Simulation summary

With r2SCAN+rVV10, we obtain for the barium copper zinc antimonide Ba3Cu2Zn2Sb4 [P-3m1, trigonal] a Cu–Sb nearest-neighbor distance of 2.64 Å, a Zn–Sb nearest-neighbor distance of 2.72 Å and a Ba–Sb nearest-neighbor distance of 3.46 Å.
Calculations on the mercury indium iodide HgInI [P3m1, trigonal] with r2SCAN+rVV10 yield a Hg–In nearest-neighbor distance of 3.04 Å and an In–I nearest-neighbor distance of 3.32 Å.
With r2SCAN+rVV10, we obtain for rock-salt AsGd a Gd–As nearest-neighbor distance of 2.93 Å.
With r2SCAN+rVV10, we obtain for I3OSc2 [C2/m, monoclinic] a Sc–O nearest-neighbor distance of 2.06 Å and a Sc–I nearest-neighbor distance of 2.88 Å.
With r2SCAN+rVV10, we obtain for C14H13ClHgN4O3 [Cc, monoclinic] a C–H nearest-neighbor distance of 1.08 Å, an O–N nearest-neighbor distance of 1.23 Å, a smallest nitrogen–nitrogen separation d_min of 1.28 Å, a C–O nearest-neighbor distance of 1.35 Å, a C–N nearest-neighbor distance of 1.38 Å and a Hg–N nearest-neighbor distance of 2.10 Å.
Calculations on MnOSeSr [P21/m, monoclinic] with r2SCAN yield a Mn–O nearest-neighbor distance of 1.88 Å, a Sr–O nearest-neighbor distance of 2.41 Å and a Mn–Se nearest-neighbor distance of 2.56 Å.
With r2SCAN, we obtain for C3Ge2N3V8 [P-3m1, trigonal] a V–C nearest-neighbor distance of 2.00 Å, a V–N nearest-neighbor distance of 2.03 Å and a V–Ge nearest-neighbor distance of 2.66 Å.
With r2SCAN, we obtain for the strontium gold phosphide SrAuP [P-6m2, hexagonal] an Au–P nearest-neighbor distance of 2.50 Å, a Sr–P nearest-neighbor distance of 3.27 Å and a Sr–Au nearest-neighbor distance of 3.28 Å.
Calculations on HfBr3 [P63/mcm] with r2SCAN+rVV10 yield a Hf–Br nearest-neighbor distance of 2.67 Å.
With r2SCAN, we obtain for intermetallic Sr3CaCu [Pm-3m, cubic] a Sr–Cu nearest-neighbor distance of 3.04 Å and a Sr–Ca nearest-neighbor distance of 4.30 Å.
With r2SCAN+U, we obtain for CoFeMnO12P3 [Pm, monoclinic] a P–O nearest-neighbor distance of 1.51 Å, a Co–O nearest-neighbor distance of 1.84 Å, a Mn–O nearest-neighbor distance of 1.86 Å and a Fe–O nearest-neighbor distance of 1.90 Å.
Calculations on InSbTe2 [R-3m] with r2SCAN+rVV10 yield a Sb–Te nearest-neighbor distance of 3.11 Å and an In–Te nearest-neighbor distance of 3.19 Å.
With r2SCAN, we obtain for intermetallic Zr3CuAu2Al3 [P-62m, hexagonal] a Cu–Al nearest-neighbor distance of 2.59 Å, an Au–Al nearest-neighbor distance of 2.64 Å and a Zr–Cu nearest-neighbor distance of 2.76 Å.
With r2SCAN, we obtain for Ba4ZnIr2O10 [Cmc21] an Ir–O nearest-neighbor distance of 1.89 Å, a Zn–O nearest-neighbor distance of 1.89 Å and a Ba–O nearest-neighbor distance of 2.47 Å.
With r2SCAN+U+rVV10, we obtain for the thallium cobalt bromide Tl3Co2Br8 [P-1, triclinic] a Co–Br nearest-neighbor distance of 2.38 Å and a Tl–Br nearest-neighbor distance of 3.01 Å.
With r2SCAN, we obtain for the strontium magnesium ruthenium oxide Sr2MgRuO6 [Fm-3m, cubic] a Ru–O nearest-neighbor distance of 1.90 Å, a Mg–O nearest-neighbor distance of 2.02 Å and a Sr–O nearest-neighbor distance of 2.78 Å.